Computed values

HSE06 with independent particles, at 248 nm predicts that SrNi2F6 in P-31m has a HSE06 birefringence at 248 nm (if below the direct band gap) of 0.011 and a sub-direct-gap refractive index at 248 nm calculated with the HSE06 hybrid functional of 1.51.